DFT results

With DFT-r2SCAN, we obtain for Hf2TiNi3PdAs4 (space group Pm) an energy above hull (E<sub>hull</sub>) of 33 meV atom⁻¹, an E<sub>coh</sub> per atom of 5.04 eV per atom, a density of states at the Fermi energy of 0.17 per eV per atom, an unrenormalized Sommerfeld coefficient γ<sub>0</sub> of 4.4 mJ/(mol K²), a mass density of 9.38 g/cm3 and a formation energy per atom including spin-orbit coupling of -0.768 eV per atom.

With DFT-r2SCAN, we obtain for TiNbPt<sub>2</sub> (space group P4/mmm) an energy above hull (E<sub>hull</sub>) of 50 meV atom⁻¹, an E<sub>coh</sub> per atom of 6.43 eV per atom, a density of states at the Fermi energy of 0.79 per eV per atom, an unrenormalized Sommerfeld coefficient γ<sub>0</sub> of 7.44 mJ/(mol K²), a mass density of 14.04 g/cm3 and a formation energy per atom including spin-orbit coupling of -0.802 eV per atom.

Calculations on Ba<sub>5</sub>Zn<sub>4</sub>Al (space group P4/mmm) with DFT-r2SCAN yield an energy above hull (E<sub>hull</sub>) of 65 meV atom⁻¹, an E<sub>coh</sub> per atom of 2.11 eV per atom, a density of states at the Fermi energy of 0.69 per eV per atom, an unrenormalized Sommerfeld coefficient γ<sub>0</sub> of 16.2 mJ/(mol K²) and a mass density of 4.73 g/cm3.

Calculations on MgHfZrZn (space group P4mm) with DFT-r2SCAN yield an energy above hull (E<sub>hull</sub>) of 66 meV atom⁻¹, an E<sub>coh</sub> per atom of 3.91 eV per atom, a density of states at the Fermi energy of 0.78 per eV per atom, an unrenormalized Sommerfeld coefficient γ<sub>0</sub> of 7.36 mJ/(mol K²), a mass density of 7.39 g/cm3 and a formation energy per atom including spin-orbit coupling of -0.098 eV per atom.

Calculations on Ca<sub>2</sub>LaAg<sub>2</sub>Al<sub>7</sub> (space group R-3m) with DFT-r2SCAN yield an energy above hull (E<sub>hull</sub>) of 7 meV atom⁻¹, an E<sub>coh</sub> per atom of 3.64 eV per atom, a density of states at the Fermi energy of 0.39 per eV per atom, an unrenormalized Sommerfeld coefficient γ<sub>0</sub> of 10.9 mJ/(mol K²) and a mass density of 4.21 g/cm3.

With DFT-r2SCAN, we obtain for BaPdSi<sub>3</sub> (space group I4mm) an energy above hull (E<sub>hull</sub>) of 28 meV atom⁻¹, an E<sub>coh</sub> per atom of 4.53 eV per atom, a density of states at the Fermi energy of 0.35 per eV per atom, an unrenormalized Sommerfeld coefficient γ<sub>0</sub> of 4.10 mJ/(mol K²) and a mass density of 5.46 g/cm3.

Calculations on NiPt<sub>3</sub> (space group Pmm2) with DFT-r2SCAN yield an energy above hull (E<sub>hull</sub>) of 93 meV atom⁻¹, an E<sub>coh</sub> per atom of 5.43 eV per atom, a density of states at the Fermi energy of 1.12 per eV per atom, an unrenormalized Sommerfeld coefficient γ<sub>0</sub> of 10.60 mJ/(mol K²), a mass density of 18.41 g/cm3 and a formation energy per atom including spin-orbit coupling of -0.002 eV per atom.

Calculations on Zr<sub>6</sub>CuC<sub>4</sub> (space group Cmcm) with DFT-r2SCAN yield an energy above hull (E<sub>hull</sub>) of 9 meV atom⁻¹, an E<sub>coh</sub> per atom of 7.04 eV per atom, a density of states at the Fermi energy of 0.38 per eV per atom, an unrenormalized Sommerfeld coefficient γ<sub>0</sub> of 9.9 mJ/(mol K²) and a mass density of 6.64 g/cm3.

With DFT-r2SCAN, we obtain for Pd<sub>15</sub>AuBi<sub>4</sub> (space group P4/mmm) an energy above hull (E<sub>hull</sub>) of 5 meV atom⁻¹, an E<sub>coh</sub> per atom of 3.92 eV per atom, a density of states at the Fermi energy of 0.31 per eV per atom, an unrenormalized Sommerfeld coefficient γ<sub>0</sub> of 14.4 mJ/(mol K²), a mass density of 12.92 g/cm3 and a formation energy per atom including spin-orbit coupling of -0.169 eV per atom.

With r2SCAN+rVV10, we obtain for Li<sub>3</sub>Ba<sub>2</sub>MgBi<sub>4</sub> (space group P-4m2) an energy above hull (E<sub>hull</sub>) of 0.0 meV atom⁻¹, an E<sub>coh</sub> per atom of 3.00 eV per atom, a density of states at the Fermi energy of 0.08 per eV per atom, an unrenormalized Sommerfeld coefficient γ<sub>0</sub> of 1.9 mJ/(mol K²), a mass density of 6.74 g/cm3 and a formation energy per atom including spin-orbit coupling of -0.849 eV per atom.

Calculations on RbAg2Br6 (space group C2/m) with r2SCAN+rVV10 yield an energy above hull (E<sub>hull</sub>) of 120 meV atom⁻¹, an E<sub>coh</sub> per atom of 2.35 eV per atom, a density of states at the Fermi energy of 0.30 per eV per atom, an unrenormalized Sommerfeld coefficient γ<sub>0</sub> of 6.30 mJ/(mol K²) and a mass density of 4.26 g/cm3.

With DFT-r2SCAN, we obtain for Ba3Au4Zn2In2 (space group P-3m1) an energy above hull (E<sub>hull</sub>) of 88 meV atom⁻¹, an E<sub>coh</sub> per atom of 3.07 eV per atom, a density of states at the Fermi energy of 0.55 per eV per atom, an unrenormalized Sommerfeld coefficient γ<sub>0</sub> of 14.3 mJ/(mol K²), a mass density of 8.25 g/cm3 and a formation energy per atom including spin-orbit coupling of -0.574 eV per atom.

Calculations on La4RhIn3 (space group P4/mmm) with DFT-r2SCAN yield an energy above hull (E<sub>hull</sub>) of 65 meV atom⁻¹, an E<sub>coh</sub> per atom of 4.18 eV per atom, a density of states at the Fermi energy of 0.73 per eV per atom, an unrenormalized Sommerfeld coefficient γ<sub>0</sub> of 13.76 mJ/(mol K²) and a mass density of 7.26 g/cm3.

Calculations on Ba<sub>2</sub>ZnGa<sub>4</sub>Si<sub>3</sub> (space group P-4m2) with DFT-r2SCAN yield an energy above hull (E<sub>hull</sub>) of 81 meV atom⁻¹, an E<sub>coh</sub> per atom of 3.42 eV per atom, a density of states at the Fermi energy of 0.26 per eV per atom, an unrenormalized Sommerfeld coefficient γ<sub>0</sub> of 6.0 mJ/(mol K²) and a mass density of 5.41 g/cm3.

With DFT-r2SCAN, we obtain for Y<sub>5</sub>IrAg<sub>4</sub> (space group P4/mmm) an energy above hull (E<sub>hull</sub>) of 23 meV atom⁻¹, an E<sub>coh</sub> per atom of 4.36 eV per atom, a density of states at the Fermi energy of 0.67 per eV per atom, an unrenormalized Sommerfeld coefficient γ<sub>0</sub> of 15.7 mJ/(mol K²), a mass density of 7.72 g/cm3 and a formation energy per atom including spin-orbit coupling of -0.432 eV per atom.

With DFT-r2SCAN, we obtain for YScMg (space group I4mm) an energy above hull (E<sub>hull</sub>) of 47 meV atom⁻¹, an E<sub>coh</sub> per atom of 3.31 eV per atom, a density of states at the Fermi energy of 0.72 per eV per atom, an unrenormalized Sommerfeld coefficient γ<sub>0</sub> of 5.13 mJ/(mol K²) and a mass density of 3.25 g/cm3.